formula; space group; method; remark; result
KVCl2F2; Cmmm, #65; r2SCAN+U; -; "electron effective mass along a 7.2 m0; effective electron mass in the b direction 9.8 m0"
Fe2(CO3)3; R3, #146; r2SCAN+U; -; "mean Fe Bader volume 7.9 Å3; mean C Bader volume 3.1 Å3; mean O Bader volume 14.1 Å3"
Sc-Mg compound Sc6Mg23; Fm-3m, #225; r2SCAN meta-GGA; -; B0 44 GPa
Nb-Co compound NbCo5; Cmmm, #65; HSE12s; doubtful: the cell isn't fully relaxed; volume per atom 14 Å³/atom